Computed values

An Y interstitial in BiO3Y in R3c, No. 161 was studied in r2SCAN with HSE06 band edges, where its unpaired electron count at charge +3 equals 0.00, its unpaired electron count at charge +2 equals 1 and its unpaired electron count at charge +1 equals 0.00.

The (100) surface of As2Co4Hf in P42/mnm, No. 136 (10.4 Å film) was studied in HSE, where its magnetic moment per atom equals 1.03 μ_B/atom.

Within r2SCAN+rVV10, I-42m Zr3GeO8(001) on a R3m Sb2TeSe2(0001) substrate is found to have an ideal work of separation of 0.316 J/m2, a minimum distance across the interface d_min of 3.34 Å and a dipole-induced potential shift at the interface of 0.463 eV.

BaZnGeSe4 in Ama2 was studied in r2SCAN+rVV10, where its energy separation ΔE to the next valence band equals 0.00 eV.

LaPt2 in Cmcm, No. 63 was studied in r²SCAN, where its formation enthalpy equals -1.14 eV atom⁻¹.

Within vdW-DF3-opt2, InGaAlSb3 in Cmc21 (remark: doubtful: it includes the strain energy of another functional's geometry) is found to have a formation enthalpy of -0.11 eV atom⁻¹.

Within r2SCAN+rVV10 with HSE06 band edges, a film of P-31m BaSb2O6(10-12) on P63mc GaN(11-20) is found to have a hole barrier from the film into the substrate of -2.60 eV and an electron barrier from the substrate into the film of -0.939 eV.

Within r²SCAN, Eu2Pt3Sn5 in Cmc21, No. 36 is found to have a Eu 5d partial density of states at the Fermi level per eV per Eu atom of 0.25, a Eu 4f partial density of states at the Fermi level per eV per Eu atom of 1.16, a Pt 5d partial density of states at the Fermi level per eV per Pt atom of 0.14, a Sn 5s partial density of states at the Fermi level per eV per Sn atom of 0.045 and a Sn 5p partial density of states at the Fermi level per eV per Sn atom of 0.22.

Within r²SCAN, the (101) surface of LuTaO4 in I41/a (ending in O over Lu) is found to have a surface energy σ of 1.20 J/m2.

Within TPSS, Cr2CuO6Sn in R3, No. 146 (remark: doubtful: it includes the strain energy of another functional's geometry) is found to have a formation enthalpy of -1.56 eV atom⁻¹.

LaPdF6 in Fm-3m was studied in r²SCAN, where its principal component of the electric field gradient at the lanthanum site equals 9.96 ×10²¹ V/m², its La quadrupolar asymmetry parameter ηQ equals 0.00, its magnitude of the La quadrupole coupling constant equals 49.6 MHz, its highest nuclear quadrupole resonance frequency of lanthanum equals 10.6 MHz, its principal component of the electric field gradient at the fluorine site equals 19.3 ×10²¹ V/m² and its F quadrupolar asymmetry parameter ηQ equals 0.00.

Within r²SCAN, Cu2NbO6V in R3, No. 146 (-1.5% uniaxial strain along [0001]) is found to have an elastic strain energy of 1.248 meV atom⁻¹ and a σ (uniaxial, tension positive) of -2.236 GPa.

AlCrO3 in R-3, No. 148 was studied in r2SCAN+U and HSE06, where its max. polar LO freq. equals 824 cm⁻¹.

Within r²SCAN, In2Ga2AlAs5 in I-4m2 is found to have a lowest optical-branch frequency at the BZ center (negative for an imaginary mode) of 49.45 cm⁻¹, a Tr(κL)/3 at room temperature of 19.48 W m⁻¹ K⁻¹, an in-plane (⊥ c) lattice thermal conductivity at room temperature of 22.64 W m⁻¹ K⁻¹ and a direction-averaged lattice contribution to the thermal conductivity at room temperature with every element isotopically pure of 19.59 W m⁻¹ K⁻¹.

Within r2SCAN with HSE06's shift, glassy SiO2–K2O–P2O5 (81 mol% SiO2, 13.1 mol% K2O, 6 mol% P2O5) (remark: a learned potential made the glass) is found to have a computed Tauc-plot optical bandgap of 6.620 eV and a refractive index (633 nm) of 1.467.

Within r²SCAN, NiRhSm2 in P21/m, No. 11 is found to have a formation enthalpy of -0.58 eV atom⁻¹.

Ti3Ru2Sn3 in P-62m was studied in r²SCAN, where its mean atomic volume equals 17.7 A^3/atom.

Within r²SCAN, Ga3Hf4Mn in Pmm2, No. 25 is found to have a magnitude of ms(Mn) with SOC of 3.09 μ_B.

Within HSE, Bi2CrSe4 in C2/m, No. 12 is found to have a computed band gap of 0.45 eV.

Within r²SCAN, La(SH)2Br in P21/m is found to have a H–S nearest-neighbor distance of 1.34 Å, a La–S nearest-neighbor distance of 3.02 Å and a H–Br nearest-neighbor distance of 3.07 Å.

Within HSE, the (101) surface of ordered CuIn0.5Al0.5S2 in I-4, No. 82 (S-terminated, with In, S and Al beneath, from the bulk band edges) is found to have a surface EA of 4.04 eV.

Hf2OsZn in P21/m, No. 11 was studied in r²SCAN, where its shear modulus equals 43 GPa and its Young's modulus E equals 117 GPa.

Within GGA-PBEsol, Al3Ti2Zn in Cmmm, No. 65 is found to have a longitudinal acoustic velocity (polycrystalline average) of 7.163 km/s, a polycrystalline shear wave velocity of 4.330 km/s and a Debye temperature from elastic constants of 574.4 K.

Au2Ca3La2 in C2/m, No. 12 was studied in r²SCAN, where its magnitude of ms(La) with SOC equals 0.19 μ_B.

Pt4Sc3Ti in Im-3m, No. 229 was studied in GGA-PBEsol, where its density equals 11.89 g/cc, its decomposition energy (negative if stable) equals 68 meV atom⁻¹ and its density of states at the Fermi level equals 0.86 per eV per atom.

Within PET-OMat-S (machine-learned potential), Al3Cu3Ru in R3m, No. 160 is found to have a bulk modulus K of 123 GPa.

SSr3Te2 in P-3m1, No. 164 was studied in r2SCAN+rVV10, where its in-plane electron effective mass m*ab equals 0.38 mₑ and its me*[001] equals 0.39 mₑ.

a film of P63/mmc BN(0001) on R-3m Sr2NBr(10-14) was studied in r2SCAN+rVV10 with HSE06 band edges, where its hole barrier from the film into the substrate equals -3.50 eV and its electron barrier from the substrate into the film equals -0.857 eV.

Sn2GeTe3 in P-3m1 was studied in r2SCAN+rVV10, where its computed direct band gap equals 0.13 eV and its computed E_gap with SO coupling equals 0.06 eV.

Within r2SCAN+rVV10 shifted to the HSE06 gap, BrI2Sc2 in C2/m, No. 12 is found to have a static refractive index n(0) of 2.72, an electronic part of the relative permittivity (εel) of 7.38, a refractive index at a wavelength of 589 nm of 2.04, a Δn (long-wavelength limit) of 0.185, a birefringence (λ = 589 nm) of 0.534 and an absorption threshold for vertical transitions at α = 1 μm⁻¹ of 1.24 eV.

FeAg2Cu in P4/mmm was studied in TM, where its formation enthalpy equals 0.27 eV atom⁻¹.

Within r²SCAN, TaMn3Rh4 in P4/mmm (remark: metallic, and in good metals electrons carry most of the heat) is found to have a K/μ of 2.09, a vl of 5.47 km/s, a transverse acoustic velocity of 2.96 km/s, a vm of 3.30 km/s, a ΘD of 402 K and a κ_min of 1.1 W m⁻¹ K⁻¹.